First-principles data

r²SCAN predicts that IrScO4 (I41md) has a K0 of 214 GPa.
HSE06 on a learned potential's paths predicts that Zn vacancy migration in wurtzite-derived WZn3N4 (ion charge: 2, path: the easiest) has a diffusion energy barrier of 1.25 eV.
HSE06 predicts that rock-salt InP (Fm-3m) has a DOS within ~0.2 eV of EF of 0.417 states/eV per atom and a mean Fermi velocity ⟨vF⟩ of 8.241 10⁵ m/s.
PBEsol+U predicts that CrAlF6 (P4/mmm) (spins parallel) has a calculated bandgap of 2.55 eV.